{"formula": "CaMgCo2Si2", "sg": "P-3m1, no. 164", "case": "under 9 GPa", "xc": "PBEsol+DMFT", "electronic heat capacity coefficient γ [mJ/(mol K²)]": 16.848}
{"formula": "Nb5Cr4Fe", "sg": "P4/mmm, no. 123", "xc": "PBEsol+DMFT", "electronic heat capacity coefficient γ [mJ/(mol K²)]": 24.66}
{"formula": "Ru4NiAl5", "sg": "P4/mmm", "xc": "PBEsol+DMFT", "electronic heat capacity coefficient γ [mJ/(mol K²)]": 17.58}
{"formula": "Co3Ga2Ge", "sg": "Cmmm, no. 65", "case": "[100]–[001] shear strain: +2.4%", "xc": "PBEsol+DMFT", "electronic heat capacity coefficient γ [mJ/(mol K²)]": 33.132}
{"formula": "IrPtNi2Si2", "sg": "P4mm, no. 99", "xc": "PBEsol+DMFT", "electronic heat capacity coefficient γ [mJ/(mol K²)]": 6.966}
{"formula": "KTiS2", "sg": "R-3m, no. 166", "xc": "PBEsol+DMFT", "electronic heat capacity coefficient γ [mJ/(mol K²)]": 13.820}
{"formula": "NiHfAs2", "sg": "P4/nmm, no. 129", "case": "(100) slab, 5.7 Å thin film", "xc": "PBEsol+DMFT", "electronic heat capacity coefficient γ [mJ/(mol K²)]": 5.108}
{"formula": "Mo4Rh", "sg": "R-3m, no. 166", "xc": "PBEsol+DMFT", "electronic heat capacity coefficient γ [mJ/(mol K²)]": 14.380}
{"formula": "CrIr2", "sg": "C2/m", "xc": "PBEsol+DMFT", "electronic heat capacity coefficient γ [mJ/(mol K²)]": 7.842}
{"formula": "HfTa2Nb2", "case": "(0001) thin film, film thickness ~10 Å, plane indexed on the ordered lattice, Mo replacing the outermost Ta atoms", "xc": "PBEsol+DMFT", "electronic heat capacity coefficient γ [mJ/(mol K²)]": 14.990}
{"formula": "RhZn2In", "sg": "I-4m2", "xc": "PBEsol+DMFT", "electronic heat capacity coefficient γ [mJ/(mol K²)]": 2.876}
{"formula": "V4CN3", "sg": "P2/m, no. 10", "xc": "PBEsol+DMFT", "electronic heat capacity coefficient γ [mJ/(mol K²)]": 12.592}
{"formula": "TiAg3", "sg": "Fm-3m, no. 225", "xc": "PBEsol+DMFT", "electronic heat capacity coefficient γ [mJ/(mol K²)]": 12.236}
{"formula": "ScZrTi2Sb2", "sg": "I4mm, no. 107", "xc": "PBEsol+DMFT", "electronic heat capacity coefficient γ [mJ/(mol K²)]": 15.504}
{"formula": "Sr3MnN3", "sg": "P63/m, no. 176", "case": "(0001) slab, 5.2 Å thin film", "xc": "PBEsol+DMFT", "electronic heat capacity coefficient γ [mJ/(mol K²)]": 42.903}
{"formula": "ZrPdAgSn", "sg": "F-43m, no. 216", "xc": "PBEsol+DMFT", "electronic heat capacity coefficient γ [mJ/(mol K²)]": 3.320}
{"formula": "Co3Ag", "sg": "P-6m2, no. 187", "case": "(11-20) slab, 3.9 Å thin film", "xc": "PBEsol+DMFT", "electronic heat capacity coefficient γ [mJ/(mol K²)]": 196.36}
{"formula": "VP4", "sg": "C2/c", "case": "-0.8% biaxial strain in the (100) plane", "xc": "PBEsol+DMFT", "electronic heat capacity coefficient γ [mJ/(mol K²)]": 8.310}
{"formula": "ordered Hf0.5Zr0.5Fe2", "sg": "F-43m, no. 216", "xc": "PBEsol+DMFT", "electronic heat capacity coefficient γ [mJ/(mol K²)]": 34.14}
{"formula": "VHfS3Se", "sg": "P3m1, no. 156", "xc": "PBEsol+DMFT", "electronic heat capacity coefficient γ [mJ/(mol K²)]": 33.144}
{"formula": "NbMo2O8", "sg": "P-3m1, no. 164", "case": "constrained to the CrMo2O8 lattice", "xc": "PBEsol+DMFT", "electronic heat capacity coefficient γ [mJ/(mol K²)]": 14.27}
{"formula": "Co4AlSi3", "sg": "Im-3m", "xc": "PBEsol+DMFT", "electronic heat capacity coefficient γ [mJ/(mol K²)]": 35.648}
{"formula": "HfTi2O", "case": "(100) thin film, film thickness ~9 Å, plane indexed on the ordered lattice, Mo replacing the outermost Ti atoms", "xc": "PBEsol+DMFT", "electronic heat capacity coefficient γ [mJ/(mol K²)]": 7.524}
{"formula": "La2Pd2Cu", "sg": "Immm, no. 71", "case": "(100) slab, 9.1 Å thin film", "xc": "PBEsol+DMFT", "electronic heat capacity coefficient γ [mJ/(mol K²)]": 9.170}
{"formula": "TiAl2Si", "sg": "I-4m2, no. 119", "xc": "PBEsol+DMFT", "electronic heat capacity coefficient γ [mJ/(mol K²)]": 2.844}
{"formula": "Ni3AgAl2", "sg": "P4/mmm, no. 123", "xc": "PBEsol+DMFT", "electronic heat capacity coefficient γ [mJ/(mol K²)]": 7.236}
{"formula": "VSnGe", "sg": "P3212, no. 153", "xc": "PBEsol+DMFT", "electronic heat capacity coefficient γ [mJ/(mol K²)]": 12.234}
{"formula": "YZrNb2Ge2", "sg": "P4mm, no. 99", "xc": "PBEsol+DMFT", "electronic heat capacity coefficient γ [mJ/(mol K²)]": 9.912}
{"formula": "RuCoNi", "sg": "C2/m, no. 12", "case": "(100) slab, 5.2 Å thin film", "xc": "PBEsol+DMFT", "electronic heat capacity coefficient γ [mJ/(mol K²)]": 39.78}
{"formula": "ScRh3B2", "sg": "P6/mmm", "xc": "PBEsol+DMFT", "electronic heat capacity coefficient γ [mJ/(mol K²)]": 6.036}
{"formula": "tetragonal SrRuO3", "sg": "I4/mcm, no. 140", "case": "under 3 GPa", "xc": "PBEsol+DMFT", "electronic heat capacity coefficient γ [mJ/(mol K²)]": 37.580, "observed": "SrRuO3 (Pnma) at ambient pressure: Sommerfeld coefficient 33 mJ/(mol K²)"}
{"formula": "MgNbGa2", "sg": "P4/mmm, no. 123", "xc": "PBEsol+DMFT", "electronic heat capacity coefficient γ [mJ/(mol K²)]": 5.020}